Computed values

Q: What does the bands' velocities (r2SCAN, with PBEsol's spin-orbit correction) give for Zr4AuIn3 in P4/mmm?
A: The plasma frequency ωp (r²SCAN, with any spin-orbit correction) is 3.91 eV.

Q: What does SevenNet-0 (machine-learned potential) give for the point defect Si_Ge in Cu2ZnGeS2Te2 in Fmm2 (substitution level 1/4)?
A: The substitution energy is -0.3 eV.

Q: What does r2SCAN meta-GGA give for PtSn2 in Pnnm?
A: The plasma energy is 6.19 eV, the vF,rms is 8.36 ×10⁵ m/s, the ρ0λ product is 11.5 ×10⁻¹⁶ Ω m², the ħω_p,min is 5.78 eV, the ħω_p (max) is 6.66 eV and the ρλ along the most favorable axis is 10.2 ×10⁻¹⁶ Ω m².

Q: What does r2SCAN meta-GGA give for Ta4W3Al in Pmmm?
A: The Ta–W nearest-neighbor distance is 2.75 Å and the Ta–Al nearest-neighbor distance is 2.79 Å.

Task: estimate the r2SCAN meta-GGA result for Pd5AlSi in P4/mmm.
Answer: L* 84, a* -2, b* coordinate in CIELAB colour space 2 and C* value in CIELAB color space 3

Q: What does r2SCAN meta-GGA give for YMnC2 in P63/mmc?
A: The 4d-projected electron count per Y site in the occupied bands is 2.1, the DOS-weighted average of E − EF over occupied Y 4d states is -3.45 eV, the 3d-projected electron count per Mn site in the occupied bands is 5.5, the DOS-weighted average of E − EF over occupied Mn 3d states is -2.75 eV, the 2p-projected electron count per C site in the occupied bands is 3.4 and the DOS-weighted average of E − EF over occupied C 2p states is -4.79 eV.

Q: What does r2SCAN meta-GGA give for Ni4Pd2Pt3 in C2/m?
A: The Ni spin moment magnitude (with SOC) is 0.98 μ_B, the Pd spin moment magnitude (with SOC) is 0.29 μ_B, the Pt spin moment magnitude (with SOC) is 0.33 μ_B and the total spin mag. moment incl. SO coupling is 5.13 μB per formula unit.

Task: estimate the r2SCAN meta-GGA result for a La3Al(100) slab in Pm-3m.
Answer: surface energy γ 0.8 J m⁻²

Task: estimate the r2SCAN meta-GGA result for NaCa2Al2(PO4)2(OH)F4·2H2O in P21/m.
Answer: H–O nearest-neighbor distance 0.98 Å, P–O nearest-neighbor distance 1.52 Å, Al–F nearest-neighbor distance 1.79 Å, Na–F nearest-neighbor distance 2.16 Å and Ca–F nearest-neighbor distance 2.27 Å

Task: estimate the r2SCAN meta-GGA result for TaFePt2 in P4/mmm.
Answer: plasma energy 3.47 eV, vF,rms 3.37 ×10⁵ m/s, ρ0λ product 14.4 ×10⁻¹⁶ Ω m², ħω_p,min 2.78 eV, ħω_p (max) 3.77 eV and ρλ along the most favorable axis 12.6 ×10⁻¹⁶ Ω m²

Q: What does r2SCAN+U give for NaAc3Co2O9 in P321?
A: The formation energy relative to the convex hull is 13 meV per atom, the volumetric mass density is 8.78 g/cm³ and the E_form (SOC) is -2.514 eV per atom.

Task: estimate the r2SCAN + spin-orbit coupling result for ZrTi2Ni4As4 in Pm (remark: The undoped crystal's own electrons and holes change the coefficient by 10 μV/K or more up to 10²¹ per cm³ at 300 K, up to 10²¹ at 600 K and up to 10²¹ at 900 K, and the second set's often at heavier doping and lower temperature too. Those values, of which some even have their sign reversed, hang on the overlap, and on giving electrons and holes the same relaxation time. r2SCAN can close a real gap. HSE06 gives these bands no gap).
Answer: relaxation-time-normalized electrical conductivity of the undoped crystal at 300 K 18 ×10¹⁸ per Ω m s, relaxation-time-normalized electrical conductivity of the undoped crystal at 600 K 22 ×10¹⁸ per Ω m s and relaxation-time-normalized electrical conductivity of the undoped crystal at 900 K 26 ×10¹⁸ per Ω m s

Q: What does HSE06 hybrid DFT give for ScAgCuIn in F-43m (-2% equibiaxial strain in (001))?
A: The density of states within about 0.2 eV of the Fermi energy is 0.296 states/eV per atom, the Fermi-surface average of vF is 7.209 10⁵ m/s, the E(ε) − E(0) is 3.517 meV per atom and the ⟨σ∥⟩ (tension positive) is -1.521 GPa.

Q: What does HSE06 hybrid DFT give for Ca2FeH6 in Fm-3m?
A: The calculated Eg is 3.9 eV.

Task: estimate the DFT (PBEsol) result for Zn3Al in R-3m.
Answer: lowest ω_opt(Γ) (< 0 if imaginary) 73.28 cm^-1, phonon resistivity ρph perpendicular to c at T = 300 K 5.083 μΩ cm, phonon-limited resistivity along the c axis at 300 K 5.734 μΩ cm, EPC constant λ 0.458 and electron mean free path λ (300 K) 13.82 nm

Q: What does r2SCAN meta-GGA give for Ti2FeAu in P4/mmm?
A: The average Bader charge of Ti is 1.29 e, the average Bader charge of Fe is -1.19 e and the average Bader charge of Au is -1.39 e.

Task: estimate the r2SCAN + spin-orbit coupling result for electrons as charge carriers in Zr3TiO8 in I-42m.
Answer: thermopower at 900 K for a doping level of 1e+18 cm⁻³ -816 μV/K, thermopower at 900 K for a doping level of 1e+19 cm⁻³ -618 μV/K, thermopower at 900 K for a doping level of 1e+20 cm⁻³ -419 μV/K and thermopower at 900 K for a doping level of 1e+21 cm⁻³ -224 μV/K

Q: What does r2SCAN+rVV10 give for ZnAl2Te4 in I-4?
A: The average on-site force constant of Zn is 82 N/m, the average on-site force constant of Al is 137 N/m and the average on-site force constant of Te is 114 N/m.

Q: What does r2SCAN meta-GGA give for LiRa4Sb3O12 in Im-3m?
A: The 5s-projected electron count per Sb site in the occupied bands is 0.7, the mean energy of the filled antimony 5s states measured from the valence band edge is -7.67 eV, the 5p-projected electron count per Sb site in the occupied bands is 1.1, the mean energy of the filled antimony 5p states measured from the valence band edge is -4.33 eV, the 2p-projected electron count per O site in the occupied bands is 5.2 and the mean energy of the filled oxygen 2p states measured from the valence band edge is -1.65 eV.

Q: What does r2SCAN meta-GGA give for Ba2RhGa2 in C2/m?
A: The ħω_p (intraband, unscreened) is 2.72 eV, the unscreened plasma energy (minimum over polarisation directions) is 1.77 eV, the lowest plasmon energy ħω_pl is 10.20 eV, the localized surface plasmon resonance quality factor −ε1/ε2 at 633 nm is 0.26, the solar energy absorption of an opaque layer is 44 % and the T_vis of a 10 nm film is 34 %.

Task: estimate the r2SCAN+U result for BaYCuFeO5 in P4mm (at 300 kelvin).
Answer: frequency ω at which the normalized cumulative κL of 100 nm grains reaches 50% 103 cm^-1 and frequency ω at which the normalized cumulative κL of 100 nm grains reaches 90% 358 cm^-1

Task: estimate the r2SCAN meta-GGA result for a LiBe2BO4(120) slab in Pmn21.
Answer: surface energy γ 1.2 J m⁻²

Task: estimate the r2SCAN meta-GGA result for the point defect V_Mg^× (11-fold site) in Mg4Au2Sn in R-3m (28 atoms/cell).
Answer: average outward displacement of the defect's nearest neighbors -0.142 Å and largest displacement of a host atom 1.147 Å

Q: What does r2SCAN+U shifted to the HSE06 gap give for Ca3Co2O7 in Cc?
A: The long-wavelength refractive index is 3.10, the ε_inf is 9.59, the 589 nm refractive index is 3.08, the long-wavelength refractive-index anisotropy is 0.412, the birefringence Δn at 589 nm is 0.770 and the energy at which direct absorption first reaches 1 per micrometre is 1.39 eV.

Task: estimate the r2SCAN meta-GGA result for TiV5Ir2 in P-4m2.
Answer: plasma energy 3.79 eV, vF,rms 3.65 ×10⁵ m/s, ρ0λ product 13.3 ×10⁻¹⁶ Ω m², ħω_p,min 3.68 eV, ħω_p (max) 4.02 eV and ρλ along the most favorable axis 11.9 ×10⁻¹⁶ Ω m²

Q: What does r2SCAN meta-GGA give for CaHg2TeO6 in R-3?
A: The conduction-band effective mass is 0.33 m_e.

Q: What does r2SCAN with HSE06 band edges give for Ge on N's site in Ca4GeN4 in P21/c (site 4e at 0.4 0.52 0.61, in the growth that favours it most) (remark: further charges may be stable)?
A: The E_f(q = 0, EF = E_VBM) is 2.53 eV and the E_f(q = -1, EF = E_VBM) is 4.36 eV.

Task: estimate the DFT (PBEsol) result for CdTa3B8 in P6/mmm (remark: without LO-TO splitting).
Answer: highest phonon wavenumber at q = 0 (without LO–TO splitting) 835 cm^-1

Q: What does r2SCAN with HSE06 band edges give for the point defect O_i in La4Bi2O9 in P1 (Δμ at the growth limit of lowest defect ΔHf) (remark: further charges may be stable)?
A: The E_f(q = -2, EF = E_VBM) is 2.46 eV.

Q: What does r2SCAN meta-GGA give for LiCa3Al6O12 in P63mc?
A: The degree of cancellation of the positive thermal expansivity contribution by negative-γ phonon modes at T = 300 K (r2SCAN meta-GGA) is 70 % and the direction-averaged CLTE at 300 K (full QHA with r2SCAN) is 1.9 ×10⁻⁶ K⁻¹.

Q: What does r2SCAN + spin-orbit coupling give for electrons in RbH2PO2 in Pnma?
A: The thermopower at 600 K for a doping level of 1e+18 cm⁻³ is -681 μV/K, the thermopower at 600 K for a doping level of 1e+19 cm⁻³ is -483 μV/K, the thermopower at 600 K for a doping level of 1e+20 cm⁻³ is -287 μV/K and the thermopower at 600 K for a doping level of 1e+21 cm⁻³ is -111 μV/K.

Task: estimate the HSE06 hybrid DFT result for Na2AgCdCl5 in Cmc21.
Answer: calculated Eg 4.0 eV